Simulation summary

When tetragonal NbCoSi (space group P4/nmm, no. 129) is calculated with r2SCAN meta-GGA, the unit cell volume is 80.16 Å³ and the number of atoms in the cell is 6.
We ran optB86b-vdW on pyrite-type MnS2 and found that its unit cell volume is 166.3 Å³ and its number of atoms in the cell is 12.
When orthorhombic ErBiW2O9 (space group Pnma, no. 62) is calculated with r2SCAN+D3, the unit cell volume (Z = 4) is 698.9 Å³.
We ran r2SCAN meta-GGA on monoclinic Y2OS2 (space group P2_1/c, no. 14) and found that its unit cell volume (20 atoms) is 386.4 Å³.
When monoclinic Ca4GeBi (space group C2/c, no. 15) is calculated with r2SCAN meta-GGA, the unit cell volume is 776.4 Å³ and the number of formula units Z is 4.
When trigonal GaBNP (space group P3m1, no. 156) is calculated with DFT (PBEsol), the unit cell volume (Z = 2) is 93.88 Å³.
When tetragonal ZrPt3 (space group I4/mmm, no. 139) is calculated with r2SCAN meta-GGA, the unit cell volume is 131.0 Å³, the number of formula units Z is 2 and the volume per atom is 16.38 Å³.
We ran GFN1-xTB (tight binding) on orthorhombic SiGe3C (space group Imm2, no. 44) and found that its unit cell volume (Z = 4) is 377.6 Å³ and its volume per atom is 18.88 Å³.
When chalcopyrite ZnSnAs2 is calculated with r2SCAN meta-GGA, the unit cell volume is 405.0 Å³ and the number of atoms in the cell is 16.
When orthorhombic MgCu3 (space group Pmmn, no. 59) is calculated with r2SCAN meta-GGA, the unit cell volume (Z = 2) is 103.8 Å³.
When cubic ScNbCr4 (space group F-43m, no. 216) is calculated with r2SCAN meta-GGA, the unit cell volume (24 atoms) is 338.7 Å³.
When hexagonal Hf2Se (space group P6_3/mmc, no. 194) is calculated with r2SCAN+SOC, the unit cell volume (Z = 2) is 124.8 Å³.
When Hf2Zr3Al (space group Pmc21) is calculated with r2SCAN meta-GGA, the unit cell volume (12 atoms) is 261.7 Å³ and the volume per atom is 21.81 Å³.
When cubic Sn3As4 (space group P-43m, no. 215) is calculated with HSE06 hybrid DFT, the unit cell volume (7 atoms) is 196.1 Å³ and the volume per atom is 28.01 Å³.
We ran PET-MAD-S 1.6 (machine-learned potential) on rhombohedral BiTe (space group R-3m, no. 166) (remark: doubtful: it relaxed to a cell whose proportions differ from the given one's by over 8%) and found that its unit cell volume (hexagonal axes, 6 atoms) is 201.5 Å³.
We ran PET-OMat-S (machine-learned potential) on TiCuAl2 (space group Imm2) and found that its unit cell volume (Z = 2) is 121.1 Å³ and its volume per atom is 15.13 Å³.